Simulation summary

PET-OMat-S (machine-learned potential) run on monoclinic FeCo2Ni (space group P2/m, #10) finished: unit cell volume = 44.09 Å³, number of formula units Z = 1
DFT-PBEsol run on tetragonal Fr2MoOI5 (space group I4mm, #107) (remark: not the ground state) finished: unit cell volume (Z = 2) = 736.4 Å³